Simulation summary

* Pd3InO6 (space group Cmmm): r²SCAN unit cell volume 232.2 Å³, number of formula units Z 2
* trigonal Sc₃Ga₂AlN₆ (space group P3m1): MACE-MPA-0 (machine-learned potential) cell volume V 154.7 Å³, number of atoms in the cell 12